Task: estimate the DFT-r2SCAN result for Na2OsTaO6 (space group P21/m).
Answer: volume of the unit cell (Z = 2) 226.8 Å³

Task: estimate the r²SCAN+U result for caesium ferrate (space group No. 12).
Answer: volume of the unit cell 596.7 Å³ and number of formula units Z 4

Task: estimate the DFT-PBEsol result for CoNi5 (space group P-6m2).
Answer: unit cell volume 62.48 Å³ and number of formula units Z 1

Q: What does r²SCAN+rVV10 give for CsNO3 (space group R3m)?
A: The unit cell volume (hexagonal axes) is 267.6 Å³, the number of atoms in the cell is 15 and the volume per atom is 17.84 Å³.

Q: What does PET-OMat-S+D3(BJ) (machine-learned potential) give for TaGaC2 (space group No. 186)?
A: The conventional cell volume (8 atoms) is 107.9 Å³.

Q: What does DFT-r2SCAN give for ZnHg2Te3 (space group No. 44)?
A: The unit cell volume (12 atoms) is 394.8 Å³.

Q: What does DFT-PBE give for Ho3O3Br2Cl (space group No. 129)?
A: The unit cell volume is 382.1 Å³ and the number of formula units Z is 2.

Task: estimate the PET-OMAD-S (machine-learned potential) result for Cu2Pt (space group No. 227).
Answer: cell volume V (24 atoms) 297.7 Å³ and volume per atom 12.41 Å³

Task: estimate the SevenNet-0 (machine-learned potential) result for Al2CuIr (space group No. 123).
Answer: unit-cell volume (Z = 1) 54.92 Å³ and volume per atom 13.73 Å³

Task: estimate the PET-OMAD-S (machine-learned potential) result for Sr3NBi (space group No. 221).
Answer: unit cell volume (Z = 1) 138.2 Å³

Task: estimate the PBE+D3(BJ) result for α-cristobalite germanium(IV) oxide (space group No. 92).
Answer: unit-cell volume (Z = 4) 175.0 Å³

Task: estimate the DFT-PBEsol result for TiRu3Al2 (space group Cmmm).
Answer: volume of the conventional unit cell 161.9 Å³, number of atoms in the cell 12 and volume per atom 13.49 Å³

Q: What does DFT-r2SCAN give for AcB6 (space group No. 221)?
A: The conventional cell volume is 74.27 Å³ and the number of formula units Z is 1.

Q: What does PET-OMAD-S (machine-learned potential) give for Pb4SnSeTe4 (space group R3m)?
A: The unit cell volume (hexagonal axes, 30 atoms) is 957.2 Å³ and the volume per atom is 31.91 Å³.

Q: What does MACE-MPA-0 (machine-learned potential) give for SnZnTi6 (space group No. 123)?
A: The unit-cell volume is 273.5 Å³ and the number of formula units Z is 2.

Q: What does DFT-r2SCAN give for BiAlAu5 (space group No. 123)?
A: The cell volume is 140.2 Å³, the number of formula units Z is 1 and the volume per atom is 20.03 Å³.

Task: estimate the r²SCAN+rVV10 result for Hg19As10Br18 (space group No. 2).
Answer: volume of the conventional unit cell (47 atoms) 1325 Å³ and volume per atom 28.20 Å³

Q: What does DFT-PBEsol give for MnGeP2 (space group I-42d)?
A: The cell volume (16 atoms) is 308.6 Å³.

Task: estimate the DFT-r2SCAN result for OsMn (space group No. 187).
Answer: cell volume 27.34 Å³, number of atoms in the cell 2 and volume per atom 13.67 Å³

Task: estimate the DFT-r2SCAN result for TaSrSb2 (space group No. 166).
Answer: conventional cell volume (hexagonal axes, 12 atoms) 337.7 Å³

Task: estimate the DFT-r2SCAN result for aluminium antimonide (space group No. 216).
Answer: unit cell volume 235.5 Å³ and number of formula units Z 4

Q: What does OFR2 give for Mg4RbPAs2 (space group No. 123)?
A: The unit-cell volume is 196.8 Å³ and the number of atoms in the cell is 8.

Task: estimate the DFT-PBEsol result for SnNiSb (space group No. 166).
Answer: volume of the conventional unit cell (hexagonal axes) 367.9 Å³ and number of atoms in the cell 18

Task: estimate the WC result for MgSc2Ir (space group P4/mmm).
Answer: unit cell volume (4 atoms) 79.98 Å³